Simulation summary

Formula & Space group & Method & Result \\
\hline
Ba$_2$AlSbO$_6$ & Fm$\bar{3}$m & a calculation of effective masses (r²SCAN on HSE06's structure, without spin-orbit coupling) & splitting between the spin-up and spin-down valence band maxima 0.00 eV \\
Mg$_6$SbPN$_2$ & P4/mmm & a calculation of effective masses (r²SCAN on HSE06's structure, without spin-orbit coupling) & splitting between the spin-up and spin-down valence band maxima 0.00 eV; average effective mass of the heavier carrier (r2SCAN) 0.29 m_e \\